Calculated properties

Within r²SCAN+D3(BJ), monoclinic GeAs is found to have a volume of the conventional unit cell (24 atoms) of 563.0 Å³.
Within PBE, LiGeTaO5 (Pnma) is found to have a unit cell volume of 403.0 Å³ and a number of formula units Z of 4.
Ag2GeTe3 (No. 9) was studied in PBEsol, where its cell volume V equals 725.5 Å³ and its number of formula units Z equals 4.
cubic perovskite TiEuO3 was studied in PBEsol, where its cell volume V equals 58.25 Å³ and its number of formula units Z equals 1.
BaZr2O5 (Cmmm) was studied in HSE06, where its unit cell volume (16 atoms) equals 228.6 Å³.
Mo6HoSe6S2 (No. 148) was studied in r²SCAN+rVV10, where its volume of the unit cell (hexagonal axes) equals 881.1 Å³ and its number of formula units Z equals 3.
InCuSiTe4 (No. 82) was studied in r²SCAN+rVV10, where its cell volume equals 419.6 Å³ and its number of atoms in the cell equals 14.
Ti3ZrO8 (No. 65) was studied in PET-OMat-S (machine-learned potential), where its unit cell volume equals 270.7 Å³ and its number of formula units Z equals 2.
Within r2SCAN, HfAl2N3 (No. 131) is found to have a cell volume (12 atoms) of 143.3 Å³.
Within revPBE0, Sr2BaAs2 (No. 164) is found to have a unit cell volume of 186.1 Å³ and a number of formula units Z of 1.
V2CdO6 (No. 38) was studied in r2SCAN, where its conventional cell volume equals 309.9 Å³ and its number of atoms in the cell equals 18.
Within vdW-DF-cx, ZnMgCsBO3Br2 (No. 146) is found to have a volume of the conventional unit cell (hexagonal axes, Z = 3) of 681.6 Å³.
Within r2SCAN, InScN2 (No. 156) is found to have a unit cell volume of 60.05 Å³ and a number of formula units Z of 1.
Pd2Se3 (R-3m) was studied in rev-vdW-DF2, where its unit cell volume (hexagonal axes) equals 588.7 Å³ and its number of formula units Z equals 6.
WTa (P21/m) was studied in BLYP, where its unit cell volume equals 70.42 Å³ and its number of atoms in the cell equals 4.
Within SevenNet-0 (machine-learned potential), AgFe2IO6 (R3) is found to have a conventional cell volume (hexagonal axes, 30 atoms) of 378.8 Å³ and a volume per atom of 12.63 Å³.